Calculated properties

1. monoclinic ZnCd₇Se₅Te₃ in Pm, point defect Cl_Se (site 2 of 5), 1 in every 10 substituted: LDA (remark: doubtful: it includes the strain energy of another functional's geometry) substitution energy 0.26 eV